Simulation summary

compound	space group	system	functional	remark	result
monoclinic Pt2Pd2Co3Ni	C2/m	-	PET-OMat-S (machine-learned potential)	-	shear modulus (Hill average) 88.20 GPa; Young's modulus (Hill average) 222.8 GPa; highest zone-centre vibration of the computed cell 247.0 cm⁻¹; Poisson's ratio (Hill average) 0.263; longitudinal speed of sound in a polycrystal 4.579 km/s; transverse speed of sound in a polycrystal 2.597 km/s
orthorhombic HfW2N2	Immm	-	MS-B86bl	-	formation energy -0.38 eV/atom
RbAlF4	P4/mbm	(100) surface, ending in F over RbAlF2, from the bulk band edges	DFT-HSE06	-	surface electron affinity -0.08 eV
Y2ZnSe4 spinel	-	-	r2SCAN+rVV10	-	energy above hull 47 meV/atom; cohesive energy 4.78 eV/atom; density 5.00 g/cm³
CaSeO3	P21/m	-	DFT-r2SCAN	-	distance to the next valence band 0.00 eV
orthorhombic AuTe2Cl	Cmcm	-	r2SCAN+rVV10	-	permittivity at 633 nm (ε1) 10; permittivity at 633 nm (ε2) 16
triclinic PuHBr4	P-1	-	r2SCAN+rVV10	-	electron effective mass 9.80 m_e
monoclinic Ca2AlSbO6	P2_1/c	-	DFT-r2SCAN	-	static dielectric constant 14.7
amorphous Zn–W–Ge–O (24 at.% Zn, 7.8 at.% W, 7 at.% Ge and 61.2 at.% O)	-	-	r2SCAN+rVV10	a learned potential made the glass	mean Born charge (Ge) 3.40 e; mean Born charge (O) -1.93 e; mean Born charge (W) 5.21 e; mean Born charge (Zn) 2.25 e
monoclinic InGaSSe	C2/m	-	r2SCAN+rVV10	-	formation energy -0.64 eV/atom
cassiterite (SnO2)	-	interstitial Si atom, in the growth that favours it most	r2SCAN with HSE06 band edges	further charges may be stable	formation energy with Fermi level at valence band top (charge +4) -5.95 eV; formation energy with Fermi level at valence band top (charge +3) -3.35 eV; formation energy with Fermi level at valence band top (charge +1) 2.22 eV; formation energy with Fermi level at valence band top (charge 0) 5.03 eV
hexagonal Mg4Pd2InAl	P-6m2	-	DFT-r2SCAN	-	mean Bader charge (Mg) 1.48 e; mean Bader charge (Pd) -3.11 e; mean Bader charge (In) -0.36 e; mean Bader charge (Al) 0.64 e